crystal, space group, method, root-mean-square displacement of Cu along one axis at 298 K [Å], root-mean-square displacement of Mg along one axis at 298 K [Å], root-mean-square displacement of Sn along one axis at 298 K [Å], root-mean-square displacement of Se along one axis at 298 K [Å]
copper magnesium tin selenide, "P-42m, no. 111", DFT-r2SCAN, 0.140, 0.120, 0.102, 0.108